Computed values

[DFT (r2SCAN)] Hf2TiNi2 (P4/mbm): energy above the hull (EAH) = 73 meV per atom, cohesive energy = 5.67 eV per atom, density of states at the Fermi energy = 0.97 per eV per atom, unrenormalised electronic heat capacity coefficient = 11.50 mJ/(mol K²), mass density = 10.64 g/cc, formation energy E_f calculated with spin–orbit coupling (SOC) = -0.335 eV per atom
[DFT (r2SCAN)] Zn₃Mg₂Sr (Cmcm): energy above the hull (EAH) = 32 meV per atom, cohesive energy = 1.76 eV per atom, density of states at the Fermi energy = 0.41 per eV per atom, unrenormalised electronic heat capacity coefficient = 5.76 mJ/(mol K²), mass density = 4.10 g/cc
[DFT (r2SCAN)] In₂Ni₉Eu (P4/mbm): energy above the hull (EAH) = 13 meV per atom, cohesive energy = 4.22 eV per atom, density of states at the Fermi energy = 0.81 per eV per atom, unrenormalised electronic heat capacity coefficient = 22.9 mJ/(mol K²), mass density = 9.24 g/cc
[DFT (r2SCAN)] BiCaSr₂O₆ (C2/m): energy above the hull (EAH) = 93 meV per atom, cohesive energy = 4.72 eV per atom, density of states at the Fermi energy = 0.56 per eV per atom, unrenormalised electronic heat capacity coefficient = 13.3 mJ/(mol K²), mass density = 5.65 g/cc, formation energy E_f calculated with spin–orbit coupling (SOC) = -2.176 eV per atom
[DFT (r2SCAN)] Mg8PtBi2 (C2/m): energy above the hull (EAH) = 100 meV per atom, cohesive energy = 2.46 eV per atom, density of states at the Fermi energy = 0.27 per eV per atom, unrenormalised electronic heat capacity coefficient = 7.0 mJ/(mol K²), mass density = 5.00 g/cc, formation energy E_f calculated with spin–orbit coupling (SOC) = -0.264 eV per atom
[DFT (r2SCAN)] Ho4Ni13C4 (Cmmm): energy above the hull (EAH) = 0.0 meV per atom, density of states at the Fermi energy = 0.47 per eV per atom, unrenormalised electronic heat capacity coefficient = 23.3 mJ/(mol K²), mass density = 9.29 g/cc
[DFT (r2SCAN)] Pd₃Rh₃Nb₂ (Pmmm): energy above the hull (EAH) = 39 meV per atom, cohesive energy = 5.66 eV per atom, density of states at the Fermi energy = 0.47 per eV per atom, unrenormalised electronic heat capacity coefficient = 8.80 mJ/(mol K²), mass density = 11.37 g/cc
[DFT (r2SCAN)] Nb6CrGa (Pm-3): energy above the hull (EAH) = 30 meV per atom, cohesive energy = 5.72 eV per atom, density of states at the Fermi energy = 0.62 per eV per atom, unrenormalised electronic heat capacity coefficient = 11.68 mJ/(mol K²), mass density = 8.22 g/cc
[DFT (r2SCAN)] IrRh₆Fe (P4/mmm): energy above the hull (EAH) = 23 meV per atom, cohesive energy = 5.61 eV per atom, density of states at the Fermi energy = 0.82 per eV per atom, unrenormalised electronic heat capacity coefficient = 15.44 mJ/(mol K²), mass density = 13.16 g/cc, formation energy E_f calculated with spin–orbit coupling (SOC) = -0.064 eV per atom
[DFT (r2SCAN)] Dy₃Se₄ (I4̄3d): energy above the hull (EAH) = 124 meV per atom, density of states at the Fermi energy = 0.66 per eV per atom, unrenormalised electronic heat capacity coefficient = 10.85 mJ/(mol K²), mass density = 8.23 g/cc
[DFT (r2SCAN)] Cu2MnGaSe4 (I-4): energy above the hull (EAH) = 11 meV per atom, cohesive energy = 3.57 eV per atom, density of states at the Fermi energy = 0.38 per eV per atom, unrenormalised electronic heat capacity coefficient = 7.28 mJ/(mol K²), mass density = 5.34 g/cc
[DFT (r2SCAN)] PdK₄O₄ (I4/m): energy above the hull (EAH) = 42 meV per atom, cohesive energy = 3.24 eV per atom, density of states at the Fermi energy = 0.52 per eV per atom, unrenormalised electronic heat capacity coefficient = 10.98 mJ/(mol K²), mass density = 3.34 g/cc